First-principles data

compound	space group	system	lab value	method	result
trigonal BaSi2	P-3m1	-	BaSi2 (Pnma): linear thermal expansion coefficient 8.4 10⁻⁶/K (300 to 1373 K), linear thermal expansion coefficient 8.2 10⁻⁶/K (293 to 923 K)	PET-OMAD-S (machine-learned potential)	min. optical phonon freq. at Γ (imag. as negative) 140.1 cm^-1; isotropically averaged linear thermal expansion coefficient (TEC) at 300 K 10.41 ppm/°C; basal-plane linear expansion coefficient α⊥ at 300 K 11.69 ppm/°C; αc at 300 K 7.867 ppm/°C; mode-averaged Grüneisen parameter at T = 300 K 1.025; heat capacity at 300 K under constant pressure 69.00 J/(mol K)
ZnFe2Y3	P4/mmm, #123	-	-	PBEsol+DMFT	γ 59.040 mJ/(mol K²)
AlZr2Se	Cmcm, #63	-	-	DFT (r2SCAN)	energy above the hull (EAH) 17 meV/atom; atomization energy per atom 5.41 eV atom⁻¹; total DOS at the Fermi energy 0.43 per eV per atom; bare linear specific-heat coefficient γb 4.04 mJ/(mol K²); density ρ 5.97 g/cm^3
Ho7Au2Te2	C2/m	-	-	DFT (r2SCAN)	energy above the hull (EAH) 0.0 meV/atom; total DOS at the Fermi energy 0.57 per eV per atom; bare linear specific-heat coefficient γb 14.7 mJ/(mol K²); density ρ 10.01 g/cm^3; net magnetic moment excluding 4f moments 1.02 μB per formula unit; formation energy per atom including spin-orbit coupling -0.971 eV atom⁻¹
Ca2NBr	R-3m, #166	-	-	DFT (r2SCAN)	vibrational entropy at 50 K 8.4 J/(mol K); vibrational entropy at 100 K 32.8 J/(mol K); vibrational entropy at 200 K 79.2 J/(mol K); vibrational entropy at 298 K 112.8 J/(mol K); vibrational entropy at 600 K 178.8 J/(mol K); vibrational entropy at 1000 K 228.8 J/(mol K)
Zr5C4O	R-3m, #166	-	-	DFT (r2SCAN)	energy above the hull (EAH) 49 meV/atom; atomization energy per atom 7.57 eV atom⁻¹; total DOS at the Fermi energy 0.30 per eV per atom; bare linear specific-heat coefficient γb 7.1 mJ/(mol K²); density ρ 6.67 g/cm^3
Ba2CuO2F	R-3m	-	-	DFT (PBEsol)	min. optical phonon freq. at Γ (imag. as negative) 45.89 cm^-1; mean clamped-ion dielectric constant 3.739; isotropically averaged linear thermal expansion coefficient (TEC) at 300 K 17.39 ppm/°C; mode-averaged Grüneisen parameter at T = 300 K 1.416; heat capacity at 300 K under constant pressure 136.32 J/(mol K); entropy at 298.15 K 205.08 J/(mol K)
NdO3H3	P63/m, #176	-	-	DFT (r2SCAN)	CV at 50 K 14.7 J/(mol K); CV at 100 K 44.1 J/(mol K); CV at 200 K 88.9 J/(mol K); CV at 298 K 112.7 J/(mol K); CV at 600 K 138.6 J/(mol K); CV at 1000 K 148.4 J/(mol K)
Bi	Im-3m, #229	-	Bi (R-3m): Sommerfeld coefficient 0.008 mJ/(mol K²); Bi (native bismuth, R-3m): density 9.8 g/cm³; Bi (rhombohedral, R-3m): cohesive energy 2.18 eV per atom	r2SCAN+rVV10	energy above the hull (EAH) 187 meV/atom; atomization energy per atom 2.36 eV atom⁻¹; total DOS at the Fermi energy 0.62 per eV per atom; bare linear specific-heat coefficient γb 1.46 mJ/(mol K²); density ρ 11.36 g/cm^3; formation energy per atom including spin-orbit coupling 0.181 eV atom⁻¹
CaCuAgSn2	I-4m2	-	-	DFT (r2SCAN)	energy above the hull (EAH) 71 meV/atom; atomization energy per atom 3.34 eV atom⁻¹; total DOS at the Fermi energy 0.34 per eV per atom; bare linear specific-heat coefficient γb 3.95 mJ/(mol K²); density ρ 6.47 g/cm^3; formation energy per atom including spin-orbit coupling -0.269 eV atom⁻¹
GaCaSr2O	P4/mmm, #123	-	-	r2SCAN+rVV10	energy above the hull (EAH) 70 meV/atom; atomization energy per atom 3.85 eV atom⁻¹; total DOS at the Fermi energy 0.32 per eV per atom; bare linear specific-heat coefficient γb 3.75 mJ/(mol K²); density ρ 4.02 g/cm^3
A15 V3Sn	Pm-3n	-1.5% uniaxial strain along [110]	-	PBEsol+DMFT	γ 20.844 mJ/(mol K²)